Computed values

Q: What does r2SCAN+DMFT at 600 K with a fixed double counting, paramagnetic give for Sm5Co7BH9 in P4/nmm (double counting: fixed, bands: r2scan, kelvin: 600) (remark: 4f levels left out; 4f moments left out)?
A: The paramagnet's gap by DMFT is 0.0 eV, the paramagnet's largest lasting local moment along one axis by DMFT is 0.68 μB and the largest instantaneous local moment along one axis by DMFT is 1.56 μB.